Computed values

CaCoO3 (P-1)
functional: r2SCAN+U
Vzz at the Ca nucleus: 2.35 ×10²¹ V/m²
calcium electric field gradient (EFG) asymmetry parameter: 0.72
abs(CQ) for Ca: 2.32 MHz
highest NQR transition frequency for Ca: 0.469 MHz

As4 K2 Si1 Zn3 (C222)
functional: r2SCAN meta-GGA
Vzz at the K nucleus: -0.84 ×10²¹ V/m²
potassium electric field gradient (EFG) asymmetry parameter: 0.55
abs(CQ) for K: 1.22 MHz
highest NQR transition frequency for K: 0.642 MHz
Vzz at the Si nucleus: -1.12 ×10²¹ V/m²
silicon electric field gradient (EFG) asymmetry parameter: 0.01